{"compound": "TiCu4ZnIn2", "space_group": "P4/mmm", "method": "r²SCAN", "energy above the convex hull [meV/atom]": 72, "E_coh per atom [eV atom⁻¹]": 3.38, "total density of states (TDOS) at EF [per eV per atom]": 0.30, "γ_bare [mJ/(mol K²)]": 5.60, "mass per unit volume [g/cm^3]": 8.35}
{"compound": "Ga₇BN₈", "space_group": "Cm", "method": "r²SCAN", "average atomic volume at room temperature [Å³/atom]": 10.69, "density at room temperature [g/cm^3]": 5.93, "static-lattice bulk modulus [GPa]": 209, "bulk modulus at 0 K [GPa]": 203, "bulk modulus at room temperature [GPa]": 202, "Cp(300 K) [J/(mol K)]": 272}
{"compound": "Cu₅P", "space_group": "Cmmm", "method": "r²SCAN", "energy above the convex hull [meV/atom]": 64, "E_coh per atom [eV atom⁻¹]": 3.81, "total density of states (TDOS) at EF [per eV per atom]": 0.31, "γ_bare [mJ/(mol K²)]": 4.32, "mass per unit volume [g/cm^3]": 8.29}
{"compound": "Ca₂RhZn₃", "space_group": "R3̄m", "method": "r²SCAN", "energy above the convex hull [meV/atom]": 25, "E_coh per atom [eV atom⁻¹]": 2.75, "total density of states (TDOS) at EF [per eV per atom]": 0.56, "γ_bare [mJ/(mol K²)]": 7.98, "mass per unit volume [g/cm^3]": 5.65}
{"compound": "FePO₄·H₂O", "space_group": "C2/c", "method": "r2SCAN+U", "vibrational entropy at 50 K [J/(mol K)]": 5.4, "vibrational entropy at 100 K [J/(mol K)]": 25.2, "vibrational entropy at 200 K [J/(mol K)]": 73.8, "vibrational entropy at 298 K [J/(mol K)]": 117.0, "vibrational entropy at 600 K [J/(mol K)]": 221.4, "vibrational entropy at 1000 K [J/(mol K)]": 316.8}
{"compound": "Ca₄SbNTe", "space_group": "Cmcm", "method": "r2SCAN+rVV10", "Cv(50 K) [J/(mol K)]": 51.1, "Cv(100 K) [J/(mol K)]": 105.7, "Cv(200 K) [J/(mol K)]": 147.7, "Cv(298 K) [J/(mol K)]": 161.0, "Cv(600 K) [J/(mol K)]": 170.8, "Cv(1000 K) [J/(mol K)]": 172.9}
{"compound": "Rh", "space_group": "P6₃/mmc", "experiment": "Rh (fcc, Fm-3m): standard entropy 31.51 J/(mol K) (298.15 K)", "method": "GGA-PBEsol", "absolute entropy at 298.15 K [J/(mol K)]": 31.41}
{"compound": "NiPd", "space_group": "R3̄m", "method": "PBEsol+DMFT", "electronic heat capacity coefficient [mJ/(mol K²)]": 39.20}
{"compound": "Pd₃Al₂", "space_group": "I4/mmm", "method": "r²SCAN", "energy above the convex hull [meV/atom]": 18, "E_coh per atom [eV atom⁻¹]": 4.75, "total density of states (TDOS) at EF [per eV per atom]": 0.30, "γ_bare [mJ/(mol K²)]": 3.50, "mass per unit volume [g/cm^3]": 8.67}
{"compound": "glassy Si-Al-Ca-O-N (cation ratio Si:Al:Ca = 68:26:6, N/(N+O) = 0.45)", "method": "r2SCAN+rVV10", "remark": "a learned potential made the glass", "vibrational contribution to the entropy at room temperature [k_B per atom]": 1.48, "vibrational zero-point energy [meV/atom]": 102}
{"compound": "Ta₃AlC₂", "space_group": "P6₃/mmc", "method": "r2SCAN, harmonic", "upper bound over lower bound of the lowest forbidden phonon frequency range (DFT-r2SCAN, 1 if there is none)": 1.21, "E_ZPE (r2SCAN) [meV/atom]": 63.0, "lattice vibrational entropy (r2SCAN, T = 298 K) [J/(mol K)]": 132.0}
{"compound": "CoCu₃Ni₄", "space_group": "P4/mmm", "method": "PBEsol+DMFT", "electronic heat capacity coefficient [mJ/(mol K²)]": 96.16}
{"compound": "Ni₇Ir", "space_group": "P4/mmm", "method": "PBEsol+DMFT", "electronic heat capacity coefficient [mJ/(mol K²)]": 93.60}
{"compound": "Tl₃MnSb₂Te₆", "space_group": "C2/m", "method": "r2SCAN+rVV10", "energy above the convex hull [meV/atom]": 10, "E_coh per atom [eV atom⁻¹]": 2.89, "total density of states (TDOS) at EF [per eV per atom]": 0.33, "γ_bare [mJ/(mol K²)]": 9.4, "mass per unit volume [g/cm^3]": 7.39, "energy of formation including the spin-orbit interaction [eV atom⁻¹]": -0.269}
{"compound": "Sc₄RuPd₂Sn", "space_group": "R3̄m", "method": "r²SCAN", "energy above the convex hull [meV/atom]": 61, "E_coh per atom [eV atom⁻¹]": 5.02, "total density of states (TDOS) at EF [per eV per atom]": 0.28, "γ_bare [mJ/(mol K²)]": 5.28, "mass per unit volume [g/cm^3]": 6.82, "energy of formation including the spin-orbit interaction [eV atom⁻¹]": -0.779}
{"compound": "(0 0 1) HfNbAg surface", "space_group": "P4/nmm", "system": "film 9.6 angstroms in thickness", "method": "PBEsol+DMFT", "electronic heat capacity coefficient [mJ/(mol K²)]": 13.911}
{"compound": "Ru₃GaAl₂", "space_group": "Cmmm", "method": "r²SCAN", "energy above the convex hull [meV/atom]": 0.0, "E_coh per atom [eV atom⁻¹]": 5.41, "total density of states (TDOS) at EF [per eV per atom]": 0.81, "γ_bare [mJ/(mol K²)]": 11.46, "mass per unit volume [g/cm^3]": 8.87}
{"compound": "Ag5ZnSb", "space_group": "P4/mmm", "method": "r²SCAN", "energy above the convex hull [meV/atom]": 118, "E_coh per atom [eV atom⁻¹]": 2.53, "total density of states (TDOS) at EF [per eV per atom]": 0.36, "γ_bare [mJ/(mol K²)]": 5.95, "mass per unit volume [g/cm^3]": 8.96, "energy of formation including the spin-orbit interaction [eV atom⁻¹]": 0.090}
{"compound": "TiNb2Mo6", "space_group": "P-1", "system": "(010) surface, 13.3 Å film", "method": "PBEsol+DMFT", "electronic heat capacity coefficient [mJ/(mol K²)]": 21.204}
{"compound": "Zn₅In", "space_group": "C2/m", "method": "r²SCAN", "energy above the convex hull [meV/atom]": 86, "E_coh per atom [eV atom⁻¹]": 1.54, "total density of states (TDOS) at EF [per eV per atom]": 0.26, "γ_bare [mJ/(mol K²)]": 3.60, "mass per unit volume [g/cm^3]": 7.13}
{"compound": "Ti₂CN", "space_group": "R3̄m", "method": "r2SCAN, harmonic", "upper bound over lower bound of the lowest forbidden phonon frequency range (DFT-r2SCAN, 1 if there is none)": 1.1, "E_ZPE (r2SCAN) [meV/atom]": 78.6, "lattice vibrational entropy (r2SCAN, T = 298 K) [J/(mol K)]": 54.8, "volumetric lattice heat capacity CV/V at 298 K from r2SCAN harmonic phonons [MJ/(m³·K)]": 2.986}
{"compound": "Sc₂TiCo₃", "space_group": "P2/m", "method": "PBEsol+DMFT", "electronic heat capacity coefficient [mJ/(mol K²)]": 19.386}
{"compound": "Pd₄Zn₃Si", "space_group": "I4/mmm", "method": "r²SCAN", "energy above the convex hull [meV/atom]": 35, "E_coh per atom [eV atom⁻¹]": 3.72, "total density of states (TDOS) at EF [per eV per atom]": 0.37, "γ_bare [mJ/(mol K²)]": 7.04, "mass per unit volume [g/cm^3]": 9.74}
{"compound": "TaAs", "space_group": "I4₁md", "method": "PET-OMAD-S (machine-learned potential)", "direction-averaged CLTE at room temperature [10⁻⁶/K]": 6.609, "Grüneisen γ(300 K)": 1.556, "heat capacity Cp at room temperature [J/(mol K)]": 46.86, "absolute entropy at 298.15 K [J/(mol K)]": 61.94}